RaCoP2O7 in P-1 / r²SCAN+U / energy above hull: 0.0 meV/atom / density: 5.05 g/cm³ / formation energy with spin-orbit coupling: -2.619 eV/atom
Ba2InSbP in P21/m / r²SCAN+rVV10 / elastic constant (C46): 4.1 GPa
BaPd2Ge2 in No. 63 / r2SCAN / permittivity at 633 nm (ε1): -4.2 / permittivity at 633 nm (ε2): 15
SrIrFe in No. 74 / r2SCAN / bulk modulus: 105 GPa
Cu2ZnIn2S5 in No. 8, point defect Al_Zn / HSE06 / transition level above valence band (+1/0): 1.14 eV / transition level below conduction band (+1/0): 0.02 eV
SrPdGa2Ge in No. 44 / r2SCAN / interband ε2 (0.5 eV): 26 / interband ε2 (0.75 eV): 24 / interband ε2 (1 eV): 21 / interband ε2 (1.25 eV): 13 / interband ε2 (1.5 eV): 13 / interband ε2 (2 eV): 21
Sr3AsBrCl2 in No. 123 / r²SCAN+rVV10 / electron density of states mass: 0.57 m_e / effective density of conduction states at 300 K: 1.1e+19 per cm³ / distance to the next conduction band: 0.04 eV / hole mass: 0.50 m_e / hole density of states mass: 0.66 m_e / effective density of valence states at 300 K: 1.3e+19 per cm³
Ba3Al2F12 in No. 58, point defect Ti_Al, in the growth that favours it most / r²SCAN with HSE06 band edges / formation energy with Fermi level at valence band top (charge +1): -4.20 eV / formation energy with Fermi level at valence band top (charge -1): 7.25 eV / formation energy with Fermi level at valence band top (charge -2): 16.17 eV / formation energy with Fermi level at valence band top (charge -3): 24.19 eV
Nb14WSb in No. 65 / r2SCAN / states at the Fermi level per eV per atom of its element (Nb 4d): 0.92 / states at the Fermi level per eV per atom of its element (W 5d): 0.51 / states at the Fermi level per eV per atom of its element (Sb 5s): 0.068 / states at the Fermi level per eV per atom of its element (Sb 5p): 0.16
ScZr2Pd2 in No. 127 / r2SCAN / elastic constant (C11): 157 GPa / elastic constant (C12): 121 GPa / elastic constant (C13): 103 GPa / elastic constant (C33): 172 GPa / elastic constant (C44): 42.5 GPa / elastic constant (C66): 47.0 GPa
film of nickel monoaluminide (110) on polar orthorhombic hafnia-structured hafnium oxide (110) / r²SCAN+rVV10 (remark: this method failed a lab check: a work of adhesion's change between two substrates) / work of separation: 1.71 J/m² / work of adhesion (at most twice the metal's surface energy): 1.71 J/m² / contact angle: 98.3 degrees
Mg2InPN4 in No. 31, point defect H_i / r²SCAN with HSE06 band edges / transition level above valence band (+1/-1): 2.71 eV / transition level below conduction band (+1/-1): 0.50 eV
LaGa3O6 in No. 15, (1 1 0) facet / r2SCAN / surface ionization energy: 7.3 eV
BaSnNb2O8 in C2/m / r2SCAN / nearest neighbours (Nb–O): 1.79 Å / nearest neighbours (Sn–O): 2.02 Å / nearest neighbours (Ba–O): 2.77 Å
Pd3CuAg2 in No. 65 / r2SCAN / interband ε2 (3 eV): 9.7 / interband ε2 (5 eV): 4.8
YMg3Pd2 in No. 71 / r2SCAN / mean Bader basin volume (Y): 16.7 Å³ / mean Bader basin volume (Mg): 8.7 Å³ / mean Bader basin volume (Pd): 40.7 Å³
Sc12Cu6Ag in No. 204 / r2SCAN / elastic constant (C11): 115 GPa / elastic constant (C12): 57.1 GPa / elastic constant (C44): 29.7 GPa
SrHfSiO5 in No. 15 / r²SCAN+U ΔSCF, scaled to measurement / estimated energy of Ce³⁺'s lowest 4f-5d absorption: 3.67 eV
Cu3VSe4 (copper vanadium selenide) in No. 215 / r2SCAN / bulk modulus: 40 GPa
Sc2GaTiO5 in No. 194 / r²SCAN+U (remark: the magnetic order is undecided) / magnetic moment: 0.1 μB/atom
KZrS2 in R-3m / PET-OMAD-S (machine-learned potential) / bulk modulus: 61 GPa
CuNiCo4Se8 in F-43m / r2SCAN / states at the Fermi level: 0.54 per eV per atom
Pd5Pt2Cu5 in No. 12 / r2SCAN / formation energy: -0.1 eV/atom
Y6AsP4Bi in No. 12, -0.8% uniaxial strain along [001] / MACE-MPA-0 (machine-learned potential) / energy relative to the unstrained cell: 0.559 meV/atom / uniaxial stress, positive in tension: -0.911 GPa
La6As2P3Se in No. 12 / r2SCAN / resistivity at 300 K: 28 μΩ cm
Bi2O2S in Pnnm, S vacancy / DD-RSH-CAM (remark: further charges may be stable) / transition level above valence band (+2/+1): 1.58 eV / transition level below conduction band (+2/+1): 0.00 eV / transition level above valence band (+1/0): 1.58 eV / transition level below conduction band (+1/0): 0.00 eV
Y4NiMn3O12 in No. 2 / r²SCAN+U / volume: 11 Å³/atom
CaCd2P2 in No. 164 / HSE06 + SOC / undoped Seebeck coefficient (a, 900 K): -534 μV/K / undoped Seebeck coefficient (c, 900 K): -27 μV/K
Ga3As2Sb in No. 157, (10-10) facet, 18.5 Å film / HSE06 / calculated smallest direct gap: 1.129 eV
C11H11CaNO7 in P-1 / r²SCAN+rVV10 / electron density of states mass: 4.2 m_e / effective density of conduction states at 300 K: 2.1e+20 per cm³ / distance to the next conduction band: 0.30 eV / hole density of states mass: 16 m_e / effective density of valence states at 300 K: 1.7e+21 per cm³ / distance to the next valence band: 0.31 eV
YGa2Al2 in No. 139 / r2SCAN / plasma frequency: 5.73 eV / rms Fermi velocity: 7.65 ×10⁵ m/s / resistivity times mean free path: 12.3 ×10⁻¹⁶ Ω m² / lowest plasma frequency: 5.33 eV / highest plasma frequency: 6.46 eV / resistivity times mean free path along best axis: 9.98 ×10⁻¹⁶ Ω m²
Sr3Fe3NbSi2O14 in P321, at 300 K / r²SCAN+U / lattice thermal conductivity: 1.3 W/(m K) / isotopically pure lattice thermal conductivity: 1.3 W/(m K) / lattice thermal conductivity in 100 nm grains: 1.3 W/(m K) / lattice thermal diffusivity: 0.58 mm²/s / isochoric heat capacity: 2.28 MJ/(m³ K) / heat capacity weighted anharmonic linewidth percent of frequency: 4.7